With r²SCAN+rVV10, we obtain for Br<sub>2</sub>Hg<sub>3</sub>Se<sub>2</sub> (C2/m) a NN Hg–Se separation of 2.51 Å and a NN Hg–Br separation of 2.87 Å.
Calculations on CoMg<sub>14</sub>NiO<sub>16</sub> (P4/mmm) with r²SCAN+U yield a NN Mg–O separation of 2.08 Å, a NN Co–O separation of 2.10 Å and a NN Ni–O separation of 2.10 Å.
With DFT-r2SCAN, we obtain for NiSc<sub>3</sub>Te<sub>2</sub>Zr<sub>3</sub> (P-62m) a NN Zr–Ni separation of 2.61 Å and a NN Sc–Te separation of 3.02 Å.
With DFT-r2SCAN, we obtain for barium amide (I4<sub>1</sub>/amd) a NN N–H separation of 1.02 Å and a NN Ba–N separation of 2.79 Å.